DFT results

According to r2SCAN with spin–orbit coupling, Mg4CrRh5 intermetallic [P4/mmm] has a magnetic anisotropy energy (MAE) of 0.25 meV per magnetic atom.
According to r2SCAN with spin–orbit coupling, rubidium potassium chromium oxide (RbKCrO3) [P-1] has a magnetic anisotropy energy (MAE) of 0.016 meV per magnetic atom and a total spin magnetisation (μ₀M_spin) of 0.24 T.
At the r2SCAN with spin–orbit coupling level, V2Pd8Cu intermetallic [C2/m] shows a magnetic anisotropy energy (MAE) of 0.12 meV per magnetic atom, a magnetic hardness parameter κ of 2.07, an upper limit of the energy product of 14 kJ/m³ and a total spin magnetisation (μ₀M_spin) of 0.26 T.
At the r2SCAN with spin–orbit coupling level, CrRuZn intermetallic [I4mm] shows a magnetic anisotropy energy (MAE) of 0.15 meV per magnetic atom.
At the r2SCAN with spin–orbit coupling level, titanium manganese silicide (TiMnSi) [P-62m] shows a magnetic anisotropy energy (MAE) of 0.028 meV per magnetic atom, a magnetocrystalline anisotropy field μ₀H_A of 0.39 T, a magnetic hardness parameter κ of 0.54, an upper limit of the energy product of 90 kJ/m³ and a total spin magnetisation (μ₀M_spin) of 0.67 T.